First-principles data

crystal; symmetry; functional; result
LaOPRh; P4/nmm; r²SCAN; "5d-projected local density of states at the Fermi level per eV per lanthanum atom 0.13; 4f-projected local density of states at the Fermi level per eV per lanthanum atom 0.041; 4d-projected local density of states at the Fermi level per eV per rhodium atom 0.60; 3p-projected local density of states at the Fermi level per eV per phosphorus atom 0.36; 2p-projected local density of states at the Fermi level per eV per oxygen atom 0.026"
Al₃GeIrSnY₃; P6̄; r²SCAN; "4d-projected local density of states at the Fermi level per eV per yttrium atom 0.42; 5d-projected local density of states at the Fermi level per eV per iridium atom 0.20; 3p-projected local density of states at the Fermi level per eV per aluminum atom 0.12; 5s-projected local density of states at the Fermi level per eV per tin atom 0.007; 5p-projected local density of states at the Fermi level per eV per tin atom 0.080; 4s-projected local density of states at the Fermi level per eV per germanium atom 0.009"
AsBiHfTi; P6̄m2; r²SCAN; "5d-projected local density of states at the Fermi level per eV per hafnium atom 0.39; 3d-projected local density of states at the Fermi level per eV per titanium atom 0.82; 6s-projected local density of states at the Fermi level per eV per bismuth atom 0.006; 6p-projected local density of states at the Fermi level per eV per bismuth atom 0.043; 4s-projected local density of states at the Fermi level per eV per arsenic atom 0.001; 4p-projected local density of states at the Fermi level per eV per arsenic atom 0.021"
FeS₆Ta₃; P6₃22; r²SCAN; "3d-projected local density of states at the Fermi level per eV per iron atom 0.73; 5d-projected local density of states at the Fermi level per eV per tantalum atom 0.60; 3p-projected local density of states at the Fermi level per eV per sulfur atom 0.087"
Sr2PtAgZn6; C2/m; r²SCAN; "4d-projected local density of states at the Fermi level per eV per strontium atom 0.79; 5d-projected local density of states at the Fermi level per eV per platinum atom 0.25; 4d-projected local density of states at the Fermi level per eV per silver atom 0.051; 3d-projected local density of states at the Fermi level per eV per zinc atom 0.009"
Sc3Ru3GeSi2; P-62m; r²SCAN; "3d-projected local density of states at the Fermi level per eV per scandium atom 0.25; 4d-projected local density of states at the Fermi level per eV per ruthenium atom 0.44; 4s-projected local density of states at the Fermi level per eV per germanium atom 0.024; 4p-projected local density of states at the Fermi level per eV per germanium atom 0.056; 3p-projected local density of states at the Fermi level per eV per silicon atom 0.18"
CaO₄Pd₂; I4₁/a; r²SCAN; "3d-projected local density of states at the Fermi level per eV per calcium atom 0.051; 4d-projected local density of states at the Fermi level per eV per palladium atom 0.86; 2p-projected local density of states at the Fermi level per eV per oxygen atom 0.42"
Ac₄AuS₇; C2/m; r²SCAN+rVV10; "5d-projected local density of states at the Fermi level per eV per gold atom 0.10; 6d-projected local density of states at the Fermi level per eV per actinium atom 0.003; 5f-projected local density of states at the Fermi level per eV per actinium atom 0.003; 3p-projected local density of states at the Fermi level per eV per sulfur atom 0.035"